Computed values

Calculations on Ti4Cu2O (space group #227) with r2SCAN yield a B0 of 166 GPa.